Computed values

compound & space group & system & method & remark & magnetic moment per atom [μB/atom] \\
\hline
wurtzite MnTe & P63mc, no. 186 & - & LDA & not the ground state & 2.46 \\
Ba3YIn2O4 & P4/nmm, no. 129 & - & r²SCAN & - & 0.00 \\
corundum-type V2O3 & - & -3.6% (10-10) biaxial strain, out-of-plane dimension fixed & HSEsol & - & 0.80 \\
C15 YRh2 & - & - & r²SCAN & - & 0.00 \\